Computed values

## potassium hydrogen fluoride (KHF2) [R-3m]
LDA results
volume of the conventional unit cell (hexagonal axes): 184.4 Å³
number of formula units Z: 3

## Na2NiFe2O5 [P2/m]
r2SCAN+U results
cell volume V (Z = 2): 206.6 Å³
volume per atom: 10.33 Å³

## Ag2Te3 [Fdd2]
MACE-MPA-0 (machine-learned potential) results
volume of the unit cell: 1278 Å³
number of atoms in the cell: 40

## Hf6Ge [P2_1/c]
r2SCAN results
unit cell volume (56 atoms): 1183 Å³

## TlPb2Se3 [Immm]
r2SCAN+rVV10 results
volume of the conventional unit cell (12 atoms): 340.1 Å³

## BaSr3Pt5 [Cmcm]
r2SCAN results
unit cell volume: 951.1 Å³
number of formula units Z: 4
volume per atom: 26.42 Å³

## Ti4Mo4C5 [Cm]
r2SCAN results
volume of the conventional unit cell (26 atoms): 312.4 Å³

## In2PAs [P-4m2]
PET-OMAD-S (machine-learned potential) results
cell volume: 107.1 Å³
number of atoms in the cell: 4

## La2TiFeO6 [R-3]
SevenNet-l3i5 (machine-learned potential) results
unit-cell volume (hexagonal axes): 380.7 Å³
number of formula units Z: 3

## NbIr2Al [Fm-3m]
PET-OMAD-S (machine-learned potential) results
conventional cell volume (16 atoms): 239.4 Å³

## Lu2MnSe4 [Fd-3m]
r2SCAN results
unit cell volume (Z = 8): 1483 Å³

## TlAg2GaTe4 [I-4]
r2SCAN+rVV10 results
unit cell volume (Z = 2): 516.8 Å³

## LiCaVO4 [Imma]
r2SCAN results
unit-cell volume: 337.7 Å³
number of atoms in the cell: 28

## Na8CaZnW2N8 [C2]
HSE06 results
volume of the conventional unit cell: 598.0 Å³
number of formula units Z: 2

## InGa2Al3N6 [P31m]
SevenNet-l3i5+D3(BJ) (machine-learned potential) results
volume of the unit cell: 138.6 Å³
number of atoms in the cell: 12
volume per atom: 11.55 Å³

## BaCu2ThSe4 [C2/m]
r2SCAN+rVV10 results
unit cell volume (Z = 2): 415.5 Å³